Calculated properties

Within r2SCAN, chalcopyrite CGSe (calculated at 300 K) is found to have a lattice thermal conductivity κL in the a direction of 8.1 W/mK, a κ_lat (b axis) of 8.1 W/mK and a lattice part of the thermal conductivity along c of 8.7 W/mK.

RbHB2P2O9 (P2_1/c) (calculated at 300 K) was studied in r2SCAN, where its κ_lat (b axis) equals 1.2 W/mK and its lattice part of the thermal conductivity along c equals 1.3 W/mK.